When tetragonal FeCa2O3Br (P4/nmm, #129) is calculated with HSE06+D3(BJ) (remark: not the ground state), the magnetic moment is 5.00 μB per formula unit.

When ZrICl (C2/m) is calculated with r2SCAN meta-GGA, the net magnetic moment is 0.00 μB/formula unit.

We ran HSE06 hybrid DFT on triclinic SnZnCu2SeS3 (P1, #1) and found that its total spin moment is 0.00 μB/formula unit.

When orthorhombic Ag2CaSr (Pmma, #51) is calculated with r2SCAN meta-GGA, the total magnetic moment is 0.00 μB per formula unit.

We ran r2SCAN meta-GGA on hexagonal InMgLa (P-62m, #189) and found that its magnetic moment per formula unit is 0.00 μB.

We ran AM05 on CsOsF6 (R-3m) (remark: other calculations of this phase find no net moment) and found that its net magnetic moment is 3.00 μB per formula unit.

We ran r2SCAN meta-GGA on AgPdP2O7 (C2) and found that its magnetic moment per formula unit is 0.00 μB.

We ran revTPSS on cubic Ga12CoY4 (Im-3m, #229) and found that its magnetic moment is 0.00 μB/formula unit.